r2SCAN + spin-orbit coupling run on Pd5ZnSe [P4/mmm], holes (remark: The undoped crystal's own electrons and holes change the coefficient by 10 μV/K or more up to 10²¹ per cm³ at 300 K, up to 10²¹ at 600 K and up to 10²¹ at 900 K, and the second set's often at heavier doping and lower temperature too. Those values hang on the overlap, and on giving electrons and holes the same relaxation time. r2SCAN can close a real gap. HSE06 gives these bands no gap) finished: maximum power factor divided by relaxation time at 300 K = 3.5 ×10¹⁰ W/(m K² s), maximum power factor divided by relaxation time at 600 K = 13 ×10¹⁰ W/(m K² s), maximum power factor divided by relaxation time at 900 K = 24 ×10¹⁰ W/(m K² s)
HSE06 run on monoclinic CoO2 (cobalt(IV) oxide) [C2/m] finished: high-frequency dielectric constant = 8.23, real part of the refractive index = 2.87, optical birefringence = 1.484, electronic zero-frequency reflectivity R(0) = 0.233, electronic polarizability α_e = 5.02 Å³ per formula unit
LDA run on trigonal In3SeF7 [P3m1], 2D sheet, 1-layer finished: cleaving energy = 0.10 J/m²
r2SCAN+rVV10 run on orthorhombic Rb2CuVS4 [Fddd] finished: S-site V_zz = -3.39 ×10²¹ V/m², S quadrupolar asymmetry parameter η_Q = 0.92, modulus of the sulfur nuclear quadrupole coupling e²Qq/h = 5.69 MHz, highest nuclear quadrupole resonance frequency of sulfur = 3.22 MHz
r2SCAN run on MnB2 [Immm] finished: number of 3d electrons per manganese atom in filled states = 5.9, manganese 3d band centre (filled states only, Fermi level at zero) = -2.66 eV, number of 2p electrons per boron atom in filled states = 2.5, boron 2p band centre (filled states only, Fermi level at zero) = -5.80 eV
r2SCAN run on trigonal Hf3VGa2N2 [P3m1] finished: g(E_F) = 0.28 per eV per atom
r2SCAN run on orthorhombic CaPt3O6 [Cmmm], 600 K finished: third- to second-order force ratio F_3/F_2 in percent at classical thermal displacements = 18, four-phonon share of heat-carrying phonon scattering in per cent = 9, percentage of κ_lat carried by phonon coherences = 2
r2SCAN+rVV10 with HSE06 band edges run on trigonal BiI3 (bismuth(III) iodide) [P-31m], interstitial H atom, under the most favorable growth conditions for the defect finished: formation energy in the +1 charge state with the Fermi level at the valence band maximum = 0.08 eV, formation energy in the -1 charge state with the Fermi level at the valence band maximum = 3.92 eV
r2SCAN run on monoclinic Na3LiNp2N6 [C2/m] finished: E_form = -0.79 eV atom⁻¹
r2SCAN run on monoclinic Li2Ca2US6 [C2/m] finished: energy above hull (E_hull) = 64 meV per atom, cohesive energy of the solid = 4.55 eV atom⁻¹, ρ = 3.44 g/cm3, spin-orbit-corrected formation energy per atom = -1.796 eV atom⁻¹
r2SCAN run on tetragonal MgPt5As [P4/mmm] finished: phonon cutoff energy = 35 meV
r2SCAN run on hexagonal V2GaC [P63/mmc], neutral vacancy on the Ga sublattice, Ga-rich conditions finished: formation energy before geometry optimization = 2.47 eV, ΔM_tot = 0.0 μ_B
r2SCAN with HSE06 band edges run on CoAs2 [P21/c], Se on As's site, site 4e at 0.35 0.63 0.13, in the growth that favours it most finished: formation energy in the +1 charge state with the Fermi level at the valence band maximum = -0.11 eV, formation energy in the 0 charge state with the Fermi level at the valence band maximum = 0.15 eV
r2SCAN run on trigonal Mg2ZnAs2 [P3m1] finished: compression modulus = 63 GPa
r2SCAN with HSE06 band edges run on BiBO3 [P21/c], Sn on Bi's site finished: ZPL energy for electron capture by the 0 charge state = 2.54 eV, E_rel (e⁻ capture at q = 0) = 1.27 eV, mean energy of the phonons coupled to electron capture by a center of charge 0 = 61 meV, lower bound on the HR factor for electron capture at charge 0 = 20.9, configuration-coordinate crossing-point barrier for electron capture by the 0 charge state = 0.32 eV, peak photon energy emitted if electron capture by the 0 charge state is radiative = 1.28 eV
PBEsol run on triclinic Cu2AlGaSTe3 [P1] finished: E_form = -0.35 eV atom⁻¹